Calculated properties

orthorhombic OPdZr3 (space group Cmcm, #63) by r²SCAN -> energy above hull 0.0 meV/atom, cohesive energy 6.28 eV/atom, states at Fermi level 0.52 per eV per atom, unenhanced Sommerfeld coefficient 6.15 mJ/(mol K²), density 7.73 g/cm³
K2S (space group Fm-3m) by PET-OMAD-S (machine-learned potential) -> lowest optical phonon at the zone centre (negative if imaginary) 125.0 cm⁻¹, mean linear thermal expansion coefficient at 300 K 32.15 10⁻⁶/K, mean Grüneisen parameter at 300 K 1.566, heat capacity at constant pressure at 300 K 75.72 J/(mol K), entropy at 298.15 K 119.19 J/(mol K); vs experimental value: heat capacity = 74.68 J/(mol K) (298.15 K)
trigonal CrH8Mg2Sr (space group P-3m1, #164) by r²SCAN -> energy above hull 37 meV/atom, cohesive energy 2.58 eV/atom, states at Fermi level 0.14 per eV per atom, unenhanced Sommerfeld coefficient 4.0 mJ/(mol K²), density 2.67 g/cm³
Ba2CrNbO6 (space group Fm-3m) by a learned potential, quasi-harmonic to first order, at constant pressure, on a structure that the potential relaxed and DFT didn't -> heat capacity at constant pressure at 300 K by a learned potential 201 J/(mol K)
Li2VO2F (space group P63/mmc) by harmonic phonons (r2SCAN+U, with PBEsol+U's Born charges) -> most imaginary phonon (negative, or 0 if there is none) by r2SCAN+U 0 cm⁻¹, top of the phonon spectrum by r2SCAN+U 770 cm⁻¹, mean phonon frequency by r2SCAN+U 398 cm⁻¹, ratio of the lowest phonon gap's upper edge to its lower (1 if there is no gap) by r2SCAN+U 1, zero-point energy by r2SCAN+U 74.1 meV per atom, vibrational entropy at 298 K by r2SCAN+U 82.8 J/(mol K)
tetragonal Cu2Hf2In (space group P4/mbm, #127) by r²SCAN -> energy above hull 12 meV/atom, cohesive energy 4.85 eV/atom, states at Fermi level 0.52 per eV per atom, unenhanced Sommerfeld coefficient 6.15 mJ/(mol K²), density 11.39 g/cm³, formation energy with spin-orbit coupling -0.273 eV/atom
Ti2Fe2Ir2ZnSi (space group P4mm) by r2SCAN, harmonic -> vibrational entropy at 298 K by r2SCAN 204.0 J/(mol K), highest phonon at Γ without the LO shift by r2SCAN 442 cm⁻¹, most imaginary phonon (negative, or 0 if there is none) by r2SCAN 0 cm⁻¹, lowest optical phonon at Γ (negative if imaginary) by r2SCAN 90 cm⁻¹, mean phonon frequency by r2SCAN 231 cm⁻¹, zero-point energy by r2SCAN 42.9 meV per atom
tetragonal AgInTe4Zn2 (space group I-42m, #121) by r2SCAN+rVV10 -> isochoric heat capacity (50 K) 94.4 J/(mol K), isochoric heat capacity (100 K) 155.2 J/(mol K), isochoric heat capacity (200 K) 186.4 J/(mol K), isochoric heat capacity (298 K) 193.6 J/(mol K), isochoric heat capacity (600 K) 197.6 J/(mol K), isochoric heat capacity (1000 K) 199.2 J/(mol K)
cubic lanthanum monotelluride (LaTe) (space group Fm-3m, #225), element: La, at: L by a learned potential, harmonic, on a structure that the potential relaxed and DFT didn't -> ratio of the lowest phonon gap's upper edge to its lower (1 if there is no gap) by a learned potential 1.24, zero-point energy by a learned potential 18.9 meV per atom, vibrational entropy at 298 K by a learned potential 91.8 J/(mol K), lowest phonon at L (negative if imaginary) by a learned potential 74 cm⁻¹, mean frequency of La's vibrations by a learned potential 92 cm⁻¹, root-mean-square displacement of La along one axis at 298 K by a learned potential 0.118 Å
Mg2TiPd3 (space group P4/mmm) by r²SCAN -> energy above hull 9 meV/atom, cohesive energy 4.05 eV/atom, states at Fermi level 0.70 per eV per atom, unenhanced Sommerfeld coefficient 9.96 mJ/(mol K²), density 7.23 g/cm³
orthorhombic B4C4Hf7 (space group Immm, #71) by r2SCAN, harmonic -> vibrational entropy at 298 K by r2SCAN 290 J/(mol K), highest phonon at Γ without the LO shift by r2SCAN 724 cm⁻¹, most imaginary phonon (negative, or 0 if there is none) by r2SCAN 0 cm⁻¹, lowest optical phonon at Γ (negative if imaginary) by r2SCAN 63 cm⁻¹, mean phonon frequency by r2SCAN 376 cm⁻¹, zero-point energy by r2SCAN 70.0 meV per atom
NiAg2Cu2Al5 (space group Cm) by PBEsol+DMFT -> electronic heat capacity coefficient γ 5.74 mJ/(mol K²)